rutile GeO2 in P42/mnm, vacancy of Ge next to a vacancy of O; r²SCAN (remark: v_Ge–v_O(+2) can rearrange into a lower defect; the host may rearrange around v_Ge–v_O(+2); a lower state of v_Ge–v_O(+2) may be missing; the host may rearrange around v_Ge–v_O(+1); v_Ge–v_O can rearrange into a lower defect); transition level ε(+1/+2) measured from the VBM -0.06 eV
V2MoO8 in No. 35, neutral missing Mo atom (Va_Mo), Mo-rich limit; r2SCAN+rVV10 (remark: Another defect let the crystal relax to a form that is 2 meV per atom lower, so the crystal is unstable at 0 K); formation enthalpy 11.4 eV